Computed values

| Formula | Space group | Functional | States at the Fermi level [per eV per atom] |
|---|---|---|---|
| MnCo2Pt8 | C2/m | r2SCAN meta-GGA | 0.70 |
| Sc2GeN | R-3m | r2SCAN meta-GGA | 0.26 |
| W3Cr13 | Amm2 | r2SCAN meta-GGA | 0.16 |
| La3Rh2Sn4 | C2/m | r2SCAN meta-GGA | 0.60 |
| CaVRh2 | P4/mmm | r2SCAN meta-GGA | 0.43 |
| Ta3Fe | Pm-3n | r2SCAN meta-GGA | 0.67 |
| La3MgIn3 | C2/m | r2SCAN meta-GGA | 0.63 |
| Sc11Co4Al9 | Cmmm | r2SCAN meta-GGA | 0.45 |
| Sc5Mg2Pd2Ag | P4/mbm | r2SCAN meta-GGA | 0.62 |
| La3Co4Ge4 | I-43m | r2SCAN meta-GGA | 0.43 |
| Ti3As2 | Pnma | r2SCAN meta-GGA | 0.48 |
| PtInSn | F-43m | r2SCAN meta-GGA | 0.30 |
| Zr8Sn2Sb | C2/m | r2SCAN meta-GGA | 0.90 |
| MgCo2B2 | Fddd | r2SCAN meta-GGA | 0.086 |
| ε-Fe2N | - | r2SCAN meta-GGA | 0.47 |
| NbAuZnGa | Pmmm | r2SCAN meta-GGA | 0.36 |
| Sr2LaIrO6 | P21/c | r2SCAN meta-GGA | 0.23 |
| Y3Ni2Sn4 | C2/m | r2SCAN meta-GGA | 0.51 |
| AuBiSb2 | C2/m | r2SCAN+rVV10 | 0.40 |
| Ba3PdGa2 | C2/c | r2SCAN meta-GGA | 0.47 |
| MnPd6Ga2 | C2/m | r2SCAN meta-GGA | 0.45 |
| Sr3AuAl3Ge2 | P-62m | r2SCAN meta-GGA | 0.17 |
| CoIrAsO6 | P-31c | r2SCAN+U | 0.13 |
| Th4SiPTe2 | P2/m | r2SCAN+rVV10 | 0.66 |
| ScPd3 | P63/mmc | r2SCAN meta-GGA | 0.29 |
| CaMg6 | Pnma | r2SCAN meta-GGA | 0.39 |
| Sc2Zn16In | R3m | r2SCAN meta-GGA | 0.20 |
| Sr2Pd4Zn3Ga | P-4m2 | r2SCAN meta-GGA | 0.41 |
| Cs2RbPa2O7 | I4/mmm | r2SCAN meta-GGA | 0.47 |
| Hf3Zr3IrBi2 | P-62m | r2SCAN meta-GGA | 0.59 |
| Nb10Ga3Sn3 | Fmm2 | r2SCAN meta-GGA | 0.65 |
| AuGa4Se7 | Pmn21 | r2SCAN+rVV10 | 0.37 |